We ran r2SCAN on TaScP [#62] and found that its conventional cell volume is 203.2 Å³ and its number of formula units Z is 4.
When β′-ZnAg [#221] is calculated with AM05, the conventional cell volume is 30.03 Å³ and the number of formula units Z is 1.
We ran HSE06 on Ag2PdY3 [#12] and found that its conventional cell volume (Z = 2) is 279.2 Å³.
When calcium selenite [#14] is calculated with r2SCAN, the conventional cell volume (20 atoms) is 283.4 Å³.